Task: estimate the a dielectric-dependent hybrid with spin–orbit coupling result for the strontium zirconate/lead metastannate heterojunction (substrate: SrZrO<sub>3</sub>(001)).
Answer: valence band offset E<sub>v</sub>(SrZrO<sub>3</sub>) − E<sub>v</sub>(PbSnO<sub>3</sub>) -0.980 eV, calculated energy gap of SrZrO<sub>3</sub> 5.93 eV and calculated energy gap of PbSnO<sub>3</sub> 3.03 eV